DFT results

At the DFT (PBEsol) level, LaLu3N2Se2F2 (Cm) (-0.5% isotropic strain within the (010) plane) (remark: without LO-TO splitting) shows a highest-frequency Γ mode without LO–TO splitting of 591 1/cm.